DFT results

At the r2SCAN level, intermetallic CoCu3 in #187 shows a cell volume V of 45.34 Å³ and a number of formula units Z of 1. According to r2SCAN, CCl3Gd3 in #214 has a volume of the unit cell of 1257 Å³ and a number of atoms in the cell of 56. According to HSE06+D3, Cd2SnBr6 in C2/m has a unit cell volume (Z = 2) of 576.4 Å³ and a volume per atom of 32.02 Å³. According to r2SCAN, AsCdFMgO4 in #15 has a volume of the conventional unit cell of 381.8 Å³ and a number of atoms in the cell of 32. According to PBEsol, intermetallic PtCu in #194 has a volume of the conventional unit cell (4 atoms) of 53.69 Å³ and a volume per atom of 13.42 Å³. At the LDA level, AsK3S11Ta2 in #9 shows a unit cell volume of 1531 Å³, a number of formula units Z of 4 and a volume per atom of 22.51 Å³. At the r2SCAN+rVV10 level, C3H6AuIN2S in #14 shows a conventional cell volume of 719.0 Å³ and a number of formula units Z of 4. According to r2SCAN, GeP4SnSr2 in #82 has a unit cell volume of 416.5 Å³ and a number of formula units Z of 2. At the PBEsol level, Li2PbS2Se in #36 shows a unit cell volume of 569.0 Å³ and a number of formula units Z of 4. At the r2SCAN+D4 level, cubic calcium fluoride shows a unit cell volume (12 atoms) of 160.0 Å³. At the r2SCAN level, GaInMgN4Sn in #6 shows a unit cell volume (Z = 1) of 109.1 Å³ and a volume per atom of 13.64 Å³. At the r2SCAN level, InGaTe3 in R32 shows a unit cell volume (hexagonal axes) of 910.6 Å³ and a number of formula units Z of 6.